When AgSO4 (space group No. 82) is calculated with r2SCAN, the volume of the unit cell (Z = 2) is 162.6 Å³. When ordered Cd3Sb1.5As0.5 (space group No. 166) is calculated with r2SCAN, the volume of the unit cell (hexagonal axes) is 890.0 Å³, the number of atoms in the cell is 30 and the volume per atom is 29.67 Å³. We ran revTPSS on In2PSb (space group P-4m2) and found that its volume of the unit cell (4 atoms) is 121.3 Å³ and its volume per atom is 30.33 Å³. We ran r2SCAN on TlAlMo2O8 (space group No. 147) and found that its volume of the unit cell (12 atoms) is 195.5 Å³. We ran PBE on hexagonal MnPtGa (space group No. 194) and found that its volume of the unit cell (6 atoms) is 90.42 Å³ and its volume per atom is 15.07 Å³. When WPb2 (space group No. 180) is calculated with MACE-MPA-0 (machine-learned potential), the volume of the unit cell (9 atoms) is 199.7 Å³. When kagome-staircase Ni3V2O8 is calculated with HSE06, the volume of the unit cell is 555.4 Å³, the number of formula units Z is 4 and the volume per atom is 10.68 Å³. When ZnTiIrGa (space group No. 216) is calculated with SCAN, the volume of the unit cell is 224.2 Å³, the number of formula units Z is 4 and the volume per atom is 14.01 Å³. When BaB2O3F2 (space group P31m) is calculated with r2SCAN, the volume of the unit cell is 87.04 Å³, the number of atoms in the cell is 8 and the volume per atom is 10.88 Å³. We ran r2SCAN+rVV10 on Ac7ZnGa3ThN12 (space group P-1) and found that its volume of the unit cell (48 atoms) is 796.8 Å³. When hexagonal MgB2 is calculated with r2SCAN, the volume of the unit cell is 28.53 Å³, the number of formula units Z is 1 and the volume per atom is 9.510 Å³. We ran SevenNet-0 (machine-learned potential) on SrAl2HfO6 (space group No. 44) and found that its volume of the unit cell is 210.7 Å³ and its number of formula units Z is 2. When CoNi3Si8 (space group No. 221) is calculated with BEEF-vdW, the volume of the unit cell is 158.2 Å³ and the number of atoms in the cell is 12. When Sr2CaIrS6 (space group No. 14) is calculated with r2SCAN, the volume of the unit cell (Z = 2) is 453.1 Å³. We ran r2SCAN on Ni5Al2In (space group Cmmm) and found that its volume of the unit cell (Z = 2) is 196.2 Å³. When KIr3B2 (space group No. 165) is calculated with r2SCAN+rVV10, the volume of the unit cell is 524.6 Å³ and the number of atoms in the cell is 24. When TiTaCSi (space group R3m) is calculated with PBE, the volume of the unit cell (hexagonal axes) is 163.7 Å³, the number of atoms in the cell is 12 and the volume per atom is 13.64 Å³. When TiVIr6 (space group P-6m2) is calculated with r2SCAN+D3(BJ), the volume of the unit cell is 111.0 Å³, the number of formula units Z is 1 and the volume per atom is 13.87 Å³. When Nb2O3I2Br2 (space group No. 5) is calculated with r2SCAN+rVV10, the volume of the unit cell (18 atoms) is 472.5 Å³. We ran r2SCAN on GaAlP2 (space group P3m1) and found that its volume of the unit cell is 81.51 Å³ and its number of atoms in the cell is 4. When Mn2SiGe (space group No. 4) is calculated with PBEsol, the volume of the unit cell is 95.23 Å³ and the number of formula units Z is 2. We ran r2SCAN+U+rVV10 on TlIn2TiBr6 (space group P-1) and found that its volume of the unit cell is 330.4 Å³ and its number of atoms in the cell is 10. When NaLiCdO2 (space group No. 156) is calculated with MACE-MPA-0 (machine-learned potential), the volume of the unit cell is 64.74 Å³, the number of formula units Z is 1 and the volume per atom is 12.95 Å³. When AgInSn3 (space group No. 12) is calculated with r2SCAN, the volume of the unit cell is 524.8 Å³ and the number of atoms in the cell is 20.